DFT results

- Ge<sub>2</sub>Si<sub>5</sub> [#8]: MACE-MPA-0 (machine-learned potential) unit cell volume (Z = 4) 592.6 Å³
- NbPCl [#187]: PBE+D3(BJ) unit-cell volume (6 atoms) 107.7 Å³
- Ga<sub>2</sub>AlN<sub>2</sub>P [#44]: r2SCAN volume of the conventional unit cell (12 atoms) 164.9 Å³
- Ni<sub>4</sub>BSi [#123]: PBEsol unit cell volume 63.79 Å³, number of formula units Z 1
- L12 YTl<sub>3</sub>: PBEsol cell volume V (4 atoms) 102.2 Å³, volume per atom 25.54 Å³
- HfZr<sub>2</sub>O<sub>6</sub> [#71]: r2SCANh conventional cell volume 195.3 Å³, number of atoms in the cell 18
- Hf<sub>3</sub>Te<sub>2</sub> [#139]: r2SCAN+rVV10 unit cell volume (Z = 2) 247.6 Å³
- Mg<sub>2</sub>SeI<sub>2</sub> [#164]: r2SCAN+D3(BJ) cell volume V 140.2 Å³, number of formula units Z 1, volume per atom 28.05 Å³
- Tm<sub>12</sub>La<sub>3</sub>Co<sub>2</sub>Cu [#189]: PBE unit cell volume (Z = 1) 506.2 Å³, volume per atom 28.12 Å³
- SrMn<sub>2</sub>SiGe [#63]: AM05 cell volume 349.8 Å³, number of formula units Z 4
- NiPt<sub>3</sub>Si<sub>4</sub> [#11]: r2SCAN cell volume (16 atoms) 229.0 Å³, volume per atom 14.31 Å³
- Ag<sub>2</sub>CdSiS<sub>3</sub>Se [#8]: r2SCAN volume of the unit cell (Z = 2) 368.7 Å³